orthorhombic ZrPdGeSi in Pmn2₁ by PBEsol+DMFT → γ 1.928 mJ/(mol K²)
Sc2Co3Ga in R-3m, -1% uniaxial strain along [1-100] by PBEsol+DMFT → γ 19.980 mJ/(mol K²)